DFT results

Compound; Symmetry; Case; Theory; Lattice thermal conductivity within one 100 nm grain (a) [W/(m K)]; Lattice thermal conductivity within one 100 nm grain (b) [W/(m K)]; Lattice thermal conductivity within one 100 nm grain (c) [W/(m K)]
Ba3NiRu2O9; P63/mmc; at 300 K; r2SCAN+U; 2.9; 2.9; 2.6
Y2Cu2O5; C2/m; at 300 K; DFT-r2SCAN; 1.9; 3.0; 2.2